First-principles data

Mo₂GaInO₈ in P3̄m1 by r²SCAN+U -> shear modulus 24.2 GPa, Young's modulus 61.6 GPa, Poisson ratio 0.27, density 4.19 g/cm³, hydrostatic bulk modulus 35.1 GPa, universal anisotropy index 1.3
NiHg₂CuF₈ in P1̄ by r²SCAN+U -> distance to the next valence band of its spin 0.00 eV
LaAsO₃ in P2₁/c, at T = 300 K by r2SCAN -> median speed (heat carriers along the worst direction) 1.7 km/s, median lifetime (heat carriers along the worst direction) 9.7 ps
AgIr₃Sr₂Ge₄ in P4̄m2 by r2SCAN -> interband ε2 (0.5 eV) 89, interband ε2 (0.75 eV) 61, interband ε2 (1 eV) 40, interband ε2 (1.25 eV) 31, interband ε2 (1.5 eV) 22, interband ε2 (2 eV) 10